| crystal | space group | functional | unit-cell volume [Å³] | number of formula units Z |
|---|---|---|---|---|
| ThBi | P63/mmc | r²SCAN+SOC | 140.7 | 2 |